First-principles data

BaAu2GeSeS3 (space group P1) | r2SCAN+rVV10 and r2SCAN (remark: signs depend on the cell's orientation) | piezoelectric tensor component e11 -0.01 C m⁻² | piezoelectric tensor component e12 -0.08 C m⁻² | piezoelectric tensor component e13 0.10 C m⁻² | piezoelectric tensor component e14 -0.04 C m⁻² | piezoelectric tensor component e15 0.01 C m⁻² | piezoelectric tensor component e16 0.04 C m⁻²
Ba2NpTiO6 (space group Fm-3m) | r²SCAN | size of the spin moment per neptunium atom with spin-orbit interaction included 2.38 μ_B